First-principles data

crystal & symmetry & functional & remark & result \\
\hline
MoPH & No. 187 & CHGNet 0.3.0 (machine-learned potential) & - & unit-cell volume (Z = 2) 67.66 Å³ \\
MgCaSi & No. 129 & PET-OMAD-S (machine-learned potential) & - & unit-cell volume (Z = 2) 136.3 Å³; volume per atom 22.71 Å³ \\
ordered PuIn0.5Ga0.5 & No. 123 & r²SCAN & doubtful: it relaxed to a cell whose proportions differ from the given one's by over 8% & cell volume (4 atoms) 96.23 Å³ \\
Al8Pd4Sr & No. 139 & revTPSS & - & conventional cell volume (Z = 2) 426.1 Å³; volume per atom 16.39 Å³ \\
CdCu2SiSTeSe2 & No. 8 & r²SCAN & - & cell volume (16 atoms) 364.9 Å³ \\
MgSnO2 & Cm & SevenNet-l3i5 (machine-learned potential) & - & cell volume V 386.0 Å³; number of formula units Z 6 \\
SnCaN2 & No. 122 & B1WC & - & unit cell volume (Z = 4) 246.6 Å³ \\
Pt2ZrSe6 & P-3m1 & r2SCAN+rVV10 & - & unit cell volume (Z = 1) 203.8 Å³; volume per atom 22.65 Å³ \\
Y2MnFeO6 & P21/c & r2SCAN+U & - & cell volume V (Z = 2) 226.4 Å³ \\
ordered CdHf0.5Zr0.5O3 & No. 146 & GGA-PBE & - & cell volume (hexagonal axes) 408.9 Å³; number of atoms in the cell 30 \\
TlLiHPO3 & No. 5 & r2SCAN+rVV10 & - & cell volume V 377.7 Å³; number of formula units Z 4; volume per atom 13.49 Å³ \\
Hg2Hf4Sc2LiB12 & No. 164 & r²SCAN & - & volume of the conventional unit cell (Z = 1) 241.9 Å³ \\
Sc14BiAcTe14 & No. 63 & r2SCAN+rVV10 & - & unit cell volume (120 atoms) 3180 Å³; volume per atom 26.50 Å³ \\
CaSn2F6 & Fmm2 & r2SCAN+rVV10 & - & unit cell volume (36 atoms) 565.9 Å³ \\
HgSb4S8 & C2/c & GGA-PBEsol & - & unit cell volume (104 atoms) 2407 Å³; volume per atom 23.14 Å³ \\
VCu2RbTe4 & No. 40 & r2SCAN+rVV10 & - & volume of the unit cell (32 atoms) 946.9 Å³ \\